Calculations on C on Si's site next to interstitial O in β-Si3N4 (space group P63/m) with HSE06 hybrid DFT (remark: some electrons of C_Si–O_i(-6) may be the host's own; C_Si–O_i(-6) may not be converged; C_Si–O_i can rearrange into a lower defect) yield a metastable ε(-5/-6) − E<sub>v</sub> of 5.66 eV and a metastable E<sub>c</sub> − ε(-5/-6) of 0.11 eV.

With HSE06 hybrid DFT, we obtain for the S<sub>O</sub>-Lu<sub>Hf</sub> complex in baddeleyite-type HfO<sub>2</sub> (remark: the host may rearrange around Lu_Hf–S_O(+5); Lu_Hf–S_O(+5) may not be converged; a level of Lu_Hf–S_O may be missing) a metastable ε(+5/+4) − E<sub>v</sub> of 2.06 eV and a metastable E<sub>c</sub> − ε(+5/+4) of 3.62 eV.

With HSE06 hybrid DFT, we obtain for the point defect O<sub>N</sub> in 2H-AlN a metastable ε(+1/0) − E<sub>v</sub> of 5.31 eV, a metastable E<sub>c</sub> − ε(+1/0) of 0.29 eV, a metastable ε(0/-1) − E<sub>v</sub> of 4.97 eV and a metastable E<sub>c</sub> − ε(0/-1) of 0.62 eV.

With PBE0, we obtain for the N<sub>O</sub>-Hf<sub>Al</sub> complex in alpha-Al<sub>2</sub>O<sub>3</sub> (remark: Hf_Al–N_O(+4) may not be converged) a metastable ε(+4/+3) − E<sub>v</sub> of 0.86 eV.

With r2SCAN meta-GGA, we obtain for the V<sub>O</sub>-Hf<sub>Si</sub> complex in quartz (SiO<sub>2</sub>) (space group P3<sub>2</sub>21) a metastable ε(+1/0) − E<sub>v</sub> of 1.78 eV.

With HSE06 hybrid DFT, we obtain for the C<sub>i</sub>-Sc<sub>Si</sub> complex in 4H-SiC (remark: Sc_Si–C_i(+3) can rearrange into a lower defect; Sc_Si–C_i(+3) may not be converged) a metastable ε(+3/+2) − E<sub>v</sub> of 0.27 eV and a metastable E<sub>c</sub> − ε(+3/+2) of 2.87 eV.

With r2SCAN meta-GGA, we obtain for the V<sub>Ga</sub>-Si<sub>As</sub> complex in zincblende GaAs (space group F-43m) (remark: Si_As–v_Ga can rearrange into a lower defect) a metastable ε(-1/-2) − E<sub>v</sub> of 0.31 eV.

With r2SCAN meta-GGA, we obtain for the Hf<sub>In</sub>-C<sub>O</sub> complex in bixbyite In<sub>2</sub>O<sub>3</sub> (remark: C_O–Hf_In(+2) has rearranged away from the named sites) a metastable ε(+3/+2) − E<sub>v</sub> of 1.19 eV and a metastable ε(+2/+1) − E<sub>v</sub> of 1.82 eV.

Calculations on the Si<sub>Zr</sub>-Mg<sub>Zr</sub> complex in baddeleyite (ZrO<sub>2</sub>) with r2SCAN meta-GGA (remark: the host may rearrange around Mg_Zr–Si_Zr(0)) yield a metastable ε(0/-1) − E<sub>v</sub> of 1.09 eV.

With HSE06 hybrid DFT, we obtain for the F<sub>i</sub>-B<sub>Ge</sub> complex in diamond-cubic Ge (space group Fd-3m) a metastable ε(-1/-2) − E<sub>v</sub> of 0.45 eV and a metastable E<sub>c</sub> − ε(-1/-2) of 0.29 eV.

Calculations on N on O's site next to a vacancy of Sc in cubic Sc2O3 (space group Ia-3) with HSE06 hybrid DFT yield a metastable ε(+4/+3) − E<sub>v</sub> of 1.64 eV, a metastable E<sub>c</sub> − ε(+4/+3) of 4.05 eV, a metastable ε(+3/+2) − E<sub>v</sub> of 0.57 eV, a metastable E<sub>c</sub> − ε(+3/+2) of 5.12 eV, a metastable ε(0/-1) − E<sub>v</sub> of 3.28 eV and a metastable E<sub>c</sub> − ε(0/-1) of 2.42 eV.